Within r²SCAN+U, Mo2NbO6 (space group P42nm) is found to have a conventional cell volume (18 atoms) of 212.9 Å³.
Hg6SSeTe4 (space group P3m1) was studied in MACE-MPA-0 (machine-learned potential), where its conventional cell volume equals 412.4 Å³ and its number of formula units Z equals 1.
GdHf3Ti7TaO24 (space group Pm) was studied in DFT (r2SCAN), where its volume of the unit cell equals 427.3 Å³, its number of atoms in the cell equals 36 and its volume per atom equals 11.87 Å³.
Within DFT-PBE, HfTaO4 (space group P21/c) is found to have a cell volume V of 148.7 Å³ and a number of atoms in the cell of 12.